Simulation summary

According to GGA-PBE, RuRhAg2 (space group P4/mmm) has a unit cell volume of 63.78 Å³, a number of atoms in the cell of 4 and a volume per atom of 15.94 Å³.
At the HSE level, KTaN2 (space group I-42d) shows a volume of the unit cell of 295.5 Å³ and a number of formula units Z of 4.
According to r²SCAN, SrAgGe (space group Imm2) has a volume of the unit cell of 286.6 Å³ and a number of formula units Z of 4.
At the r2SCAN+rVV10 level, PdBi2 (space group Fm-3m) shows a unit cell volume (Z = 4) of 310.3 Å³ and a volume per atom of 25.86 Å³.
According to r²SCAN, Sr2Pd4CuSn3 (space group P-4m2) has a volume of the conventional unit cell of 222.1 Å³, a number of atoms in the cell of 10 and a volume per atom of 22.21 Å³.
According to rev-vdW-DF2, 1H-CaAlSi (space group P-6m2) has a unit cell volume of 65.73 Å³, a number of formula units Z of 1 and a volume per atom of 21.91 Å³.
According to EAM (force field), NiAg4Cu2 (space group I4/mmm) has a conventional cell volume of 230.3 Å³ and a number of atoms in the cell of 14.
According to r²SCAN, HfCo2Si2 (space group I4/mmm) has a conventional cell volume (Z = 2) of 130.7 Å³.
At the r²SCAN level, ordered In0.25Ga0.75Sb0.75As0.25 (space group Amm2) shows a cell volume (16 atoms) of 462.8 Å³.
At the PET-OMat-S (machine-learned potential) level, ordered ScAl0.5Ga0.5O3 (space group Cm) shows a unit cell volume of 226.4 Å³, a number of atoms in the cell of 20 and a volume per atom of 11.32 Å³.
According to vdW-DF-cx, TlAu3Se2 (space group P-3m1) has a volume of the conventional unit cell (6 atoms) of 153.2 Å³ and a volume per atom of 25.54 Å³.
At the r2SCAN+rVV10 level, HgReO3 (space group P-1) shows a volume of the unit cell (10 atoms) of 137.3 Å³.
According to PBE0, BaSiO2(CN2) (space group Cm) has a unit cell volume of 764.8 Å³, a number of formula units Z of 6 and a volume per atom of 18.21 Å³.
According to r²SCAN, BaCu2HfS4 (space group I222) has a volume of the conventional unit cell (Z = 2) of 385.0 Å³.
At the r2SCAN+U+rVV10 level, V3O7 (trivanadium heptoxide) (space group Pmm2) shows a conventional cell volume (20 atoms) of 238.0 Å³.
At the PBE+U level, Ti2MnNb6O21 (space group Cm) shows a conventional cell volume of 828.0 Å³ and a number of atoms in the cell of 60.
According to r2SCAN+U, Ruddlesden–Popper Sr2FeO3F has a conventional cell volume (14 atoms) of 196.4 Å³.
According to GGA-PBEsol, TiMo5 (space group P2/m) has a volume of the unit cell of 91.84 Å³ and a number of atoms in the cell of 6.
According to HSE, SrAu3 (space group R-3m) has a volume of the conventional unit cell (hexagonal axes, 12 atoms) of 294.8 Å³.
At the r²SCAN level, CdAg6Al (space group P-6m2) shows a unit cell volume (8 atoms) of 138.2 Å³ and a volume per atom of 17.28 Å³.
According to r2SCAN+rVV10, Rb4Au3Se3Br (space group P-6m2) has a volume of the conventional unit cell (Z = 1) of 358.5 Å³ and a volume per atom of 32.59 Å³.
At the GGA-PBE level, Cu6HfFeSb4 (space group I4mm) shows a conventional cell volume (Z = 2) of 425.9 Å³.
According to r²SCAN, Hf3Si3N8 (space group C2) has a conventional cell volume (Z = 2) of 324.7 Å³.
According to GGA-PBEsol, cubic cadmium fluoride has a volume of the unit cell of 155.4 Å³ and a number of formula units Z of 4.
According to mBEEF, Rh3CuAl2 (space group P3m1) has a unit cell volume of 80.38 Å³ and a number of atoms in the cell of 6.
According to GGA-PBEsol, Mo4Al2CO (space group P-3m1) has a volume of the unit cell of 102.4 Å³ and a number of atoms in the cell of 8.
At the r²SCAN level, VMnSb2 (space group P-3m1) shows a volume of the conventional unit cell (Z = 1) of 84.92 Å³.
At the PET-OMAD-S (machine-learned potential) level, Ir6Cu3MgZn2 (space group Cmm2) shows a cell volume V (24 atoms) of 326.1 Å³.
At the PET-OMAD-S (machine-learned potential) level, BaMgCu (space group P-62m) shows a cell volume V of 244.4 Å³ and a number of formula units Z of 3.
According to GGA-PBE, CoPt2Al2 (space group Imm2) has a unit cell volume of 140.5 Å³ and a number of formula units Z of 2.
At the r2SCAN+rVV10 level, Ag2SnBr2F4 (space group I4/mmm) shows a volume of the unit cell of 339.3 Å³, a number of formula units Z of 2 and a volume per atom of 18.85 Å³.
At the r²SCAN level, Co8Rh (space group I4/mmm) shows a conventional cell volume (18 atoms) of 203.0 Å³.